Computed values

According to r2SCAN, Fe₃IrY₂ (space group R3̄m) has a net moment m per formula unit of 6.73 μB.
At the r2SCAN+rVV10 level, AlSr₂Zn (space group R3m) shows a net moment m per formula unit of 0.17 μB.
According to PBEsol, Fe₅Sn (space group Cmmm) has a net moment m per formula unit of 11.04 μB.
According to revPBE, AlB2-type B₂Cr (remark: in its own antiferromagnetic order) has a net moment m per formula unit of 0.00 μB.
According to HSE06, beta-La2WO6 (space group P212121) has a net moment m per formula unit of 0.00 μB.
According to r2SCAN+U+rVV10, F₂Fe (space group P3̄m1) has a net moment m per formula unit of 2.00 μB.
According to r2SCAN+rVV10, InLiMg₂Te₄ (space group Cmc2₁) has a net moment m per formula unit of 0.00 μB.
According to r2SCAN, wurtzite InSb (space group P6₃mc) has a net moment m per formula unit of 0.00 μB.